Calculations on BiGaRh2S6 (P2_1/m) with DFT-r2SCAN yield an elastic stiffness constant C11 of 85.4 GPa, an elastic stiffness constant C12 of 35.1 GPa, an elastic stiffness constant C13 of 26.2 GPa, an elastic stiffness constant C22 of 171 GPa, an elastic stiffness constant C23 of 42.5 GPa and an elastic stiffness constant C33 of 108 GPa.

Calculations on Zr4TaZn3 (P4/mmm) with DFT-r2SCAN (remark: elastically unstable) yield an elastic stiffness constant C11 of 122 GPa, an elastic stiffness constant C12 of 131 GPa, an elastic stiffness constant C13 of 102 GPa, an elastic stiffness constant C33 of 126 GPa, an elastic stiffness constant C44 of 75.6 GPa and an elastic stiffness constant C66 of 62.0 GPa.